Calculated properties

rhombohedral Mg(BF4)2 (magnesium tetrafluoroborate) in R-3; r²SCAN+U, scaled to measurement; Eem(Mn²⁺) from r²SCAN+U 2.24 eV
perovskite potassium magnesium fluoride in Pm-3m; r²SCAN+U, scaled to measurement; Eem(Mn²⁺) from r²SCAN+U 2.02 eV
CdI2-type zinc hydroxide; r²SCAN+U, scaled to measurement; Eem(Mn²⁺) from r²SCAN+U 1.64 eV
triclinic Pb3ZnSnGe4O14 in P1; r²SCAN+U, scaled to measurement; Eem(Mn²⁺) from r²SCAN+U 1.75 eV